Computed values

compound; space group; case; theory; remark; result
C₈H₁₀Cu₂F₄N₄O₂; P2₁/c; -; r²SCAN+rVV10; -; "shear modulus G 10.6 GPa; tensile modulus 28.5 GPa; negative ratio of transverse to axial strain 0.34; density ρ 2.43 g/cm3; bulk modulus B 30.3 GPa; universal anisotropy index A^U 1.2"
La₂ZrTe₅; Pnma; -; r²SCAN+rVV10; -; "closest Zr–Te contact distance 2.90 Å; closest La–Te contact distance 3.25 Å"
Al0.875Ga0.125Sb/Al0.5625Ga0.4375Sb on Al0.5625Ga0.4375Sb(001); -; -; HSE06+SOC; -; "conduction band offset (Al₀.₅₆₂₅Ga₀.₄₃₇₅Sb relative to Al₀.₈₇₅Ga₀.₁₂₅Sb) -0.064 eV; valence band offset (Al₀.₈₇₅Ga₀.₁₂₅Sb relative to Al₀.₅₆₂₅Ga₀.₄₃₇₅Sb) -0.138 eV; calculated bandgap of Al₀.₈₇₅Ga₀.₁₂₅Sb 1.442 eV; calculated bandgap of Al₀.₅₆₂₅Ga₀.₄₃₇₅Sb 1.239 eV"
PdCu4Al2; I4/mmm; -; r2SCAN; -; "average QTAIM atomic volume of Pd 21.7 Å³; average QTAIM atomic volume of Cu 13.2 Å³; average QTAIM atomic volume of Al 6.9 Å³"
Cd2Zn3S2Se3; Imm2; -2.25% uniaxial strain along [010], other dimensions held; DD-PBE0; -; calculated band gap 2.16 eV
NbCo5; Cmmm; -; rev-vdW-DF2+SOC; -; "density of states within about 0.2 eV of the Fermi energy 1.147 states/eV per atom; highest spin magnetic moment among all atomic sites 1.264 μ_B; largest single-atom μ_orb (magnitude) 0.056 μ_B"
BiNbO₄; P1̄; -; r2SCAN; -; "dimensionless Fröhlich coupling strength for electrons 2.61; electron-polaron binding energy Eb 179 meV; Fröhlich coupling constant α for holes 3.30; hole polaron stabilization energy 231 meV; mean polar LO phonon energy 66 meV"
La₂Ir₄Ga₃Sn; P4̄m2; -; r2SCAN; -; "closest Ir–Ga contact distance 2.49 Å; closest Ir–Sn contact distance 2.61 Å; closest La–Ir contact distance 3.25 Å"
Ba₂Si₅N₈; Pmn2₁; -; r2SCAN; -; "density ρ 4.63 g/cm3; E_compound − E_competing phases -18 meV atom⁻¹; cohesive energy per atom 5.75 eV/atom"
Ag₂MnSiS₄; I4̄2m; -; r²SCAN and HSE06; -; "elastic constant C11 79.2 GPa; elastic constant C12 57.6 GPa; elastic constant C13 55.6 GPa; elastic constant C33 85.9 GPa; elastic constant C44 19.0 GPa; elastic constant C66 25.6 GPa"
ordered MgS₀.₅Te₀.₅; Pmc2₁; -; r2SCAN; -; cell volume per atom 27.6 Å³/atom
W₂Ru₅SiB₂; P4/mbm; -; r2SCAN; -; "real permittivity ε′ at 633 nm 15; imaginary part of the dielectric function at 633 nm 29"
Hf₆Ga₂C; P4/mmm; on the lattice of Ti6Ga2C; r2SCAN; without LO-TO splitting; highest-frequency Γ mode without LO–TO splitting 824 1/cm
ordered V₂Ga₀.₅Al₀.₅N; P6̄m2; -; r2SCAN; -; "V 3d contribution to N(EF) in states per eV per V atom 1.01; Ga 4s contribution to N(EF) in states per eV per Ga atom 0.012; Ga 4p contribution to N(EF) in states per eV per Ga atom 0.10; Al 3p contribution to N(EF) in states per eV per Al atom 0.073; N 2p contribution to N(EF) in states per eV per N atom 0.086"
La2Pt3AuAs4; P-4m2; -; r2SCAN; -; "real permittivity ε′ at 633 nm 5.2; imaginary part of the dielectric function at 633 nm 14"
BaIr₂F₁₂; P1̄; -; r²SCAN+rVV10; -; "shear modulus G 16.1 GPa; tensile modulus 40.6 GPa; negative ratio of transverse to axial strain 0.26; density ρ 6.11 g/cm3; bulk modulus B 27.9 GPa; universal anisotropy index A^U 0.77"
Ba2NpO3N; Immm; -; r2SCAN; -; E(VB) − E(VB−1) in the spin channel of the valence-band maximum 0.62 eV
PaPu₂F₁₁; Ibam; -; r²SCAN+U; -; "closest Pa–F contact distance 2.22 Å; closest Pu–F contact distance 2.24 Å"
Ac₂CuSbSe₅; Pnma; -; r2SCAN; -; optical dielectric constant 11.21
Mg₇FeSi₄O₁₆; P1̄; -; r²SCAN+U; without LO-TO splitting; highest-frequency Γ mode without LO–TO splitting 977 1/cm
Th₂Ni₂Pd (110); P4/mbm; no spin; r2SCAN; -; γ_surf 1.51 J m-2
AgIn3P2Se2; P-4m2; -; G0W0 from r²SCAN (with r²SCAN's spin-orbit coupling added); -; "calculated min. direct gap (G0W0, incl. SOC) 0.84 eV; calculated difference between the direct and fundamental band gaps (G0W0+SOC) 0.00 eV"
Am4Zr3TiO14; R-3m; -; HSE06; -; calculated direct band gap 2.95 eV
CoHf₂N₂; I4/mmm; -; r2SCAN; -; cell volume per atom 11.6 Å³/atom
Ca₃H₅Cl; Cmcm; -; r2SCAN; -; E_form -1.01 eV/atom
SiO₂; C222₁; O-site F, site 8c at 0.16 0.22 0.95, in the growth that favours it most; r²SCAN with HSE06 band edges; -; "formation energy at the VBM for charge state +1 -2.65 eV; formation energy at the VBM for charge state 0 2.13 eV; formation energy at the VBM for charge state -1 7.42 eV"
amorphous Sn74Hf26 oxide; -; -; r²SCAN+rVV10; a learned potential made the glass; "clamped-ion relative permittivity 4.29; static dielectric constant 16.3"
In7RhGeO8; F-43m; holes; r²SCAN+SOC; "The undoped crystal's own electrons and holes change the coefficient by 10 μV/K or more up to 10¹⁹ per cm³ at 900 K, and the second set's often at heavier doping and lower temperature too. Those values hang on the gap, and on giving electrons and holes the same relaxation time. r2SCAN usually makes a gap too narrow. HSE06 gives these bands a gap of 1.66 eV; The holes are so heavy that they may hop rather than move in bands, which the calculation assumes"; "S (300 K, doping 1e+18 cm⁻³) 854 uV/K; S (300 K, doping 1e+19 cm⁻³) 656 uV/K; S (300 K, doping 1e+20 cm⁻³) 458 uV/K; S (300 K, doping 1e+21 cm⁻³) 258 uV/K"
EuGd3S4; R-3m; -; r2SCAN; -; "shear modulus G 51 GPa; tensile modulus 126 GPa"
Td-WSe₂; Pmn2₁; -; HISS; doubtful: it includes the strain energy of another functional's geometry; E − E_2H 105.9 meV atom⁻¹
N₂S₃O; Cc; interstitial H; the study of a defect in DD-RSH-CAM (with r²SCAN+rVV10's lattice and size correction); -; ΔE_form(H_i, q = +1, EF = E_VBM) from DD-RSH-CAM with a H₂(g) reservoir -1.57 eV
Cu2MnAlSe4; I-4; -; r2SCAN; -; density of states at the Fermi energy 0.40 per eV per atom